Computed values

At the r2SCAN level, ReGaSi (P4/nmm, No. 129) shows a cell volume of 81.75 Å³ and a number of atoms in the cell of 6.

According to r2SCAN, Mn₃Ni₂IrSi₆ (C2/m, No. 12) has a cell volume (Z = 2) of 266.0 Å³.

At the r2SCAN+rVV10 level, Ba₂EuO₃ (Cmcm, No. 63) shows a cell volume (24 atoms) of 446.9 Å³.

At the HSE06 level, lithium chromium titanium oxide (LiCrTiO₄) (Imma, No. 74) shows a cell volume of 285.6 Å³ and a number of formula units Z of 4.

According to MACE-MPA-0 (machine-learned potential), InAlPAs (R3m) has a cell volume (hexagonal axes) of 296.9 Å³, a number of formula units Z of 3 and a volume per atom of 24.74 Å³.

According to MACE-MPA-0 (machine-learned potential), A15 Ta₃Ge has a cell volume of 133.3 Å³ and a number of formula units Z of 2.

At the r2SCAN+rVV10 level, cubic tricesium antimonide shows a cell volume (16 atoms) of 749.4 Å³.

According to r2SCAN, arsenopyrite-type OsAsS has a cell volume (12 atoms) of 196.8 Å³ and a volume per atom of 16.40 Å³.

According to LDA, Pt₂Ga₂Al (P-3m1, No. 164) has a cell volume of 78.93 Å³ and a number of atoms in the cell of 5.

According to r2SCAN, K2SrWO5 (Cmcm) has a cell volume of 602.3 Å³ and a number of atoms in the cell of 36.

At the SevenNet-0 (machine-learned potential) level, TaNb₅N₆ (Cm, No. 8) shows a cell volume (24 atoms) of 265.6 Å³.

According to HSE06, KBaYWO₆ (F-43m, No. 216) has a cell volume (Z = 4) of 577.2 Å³.

According to LDA, B2 RuTa (Pm-3m) has a cell volume (2 atoms) of 30.28 Å³ and a volume per atom of 15.14 Å³.

At the PET-OMAD-S (machine-learned potential) level, InGa₆AlN₈ (P-42m, No. 111) shows a cell volume of 187.7 Å³, a number of atoms in the cell of 16 and a volume per atom of 11.73 Å³.

At the r2SCAN+SOC level, NbMo₄Pt₂Cu (P-4m2, No. 115) shows a cell volume (Z = 1) of 122.8 Å³ and a volume per atom of 15.35 Å³.

According to r2SCAN+rVV10, Cr2OTeI2 (Pmm2) has a cell volume (6 atoms) of 153.7 Å³.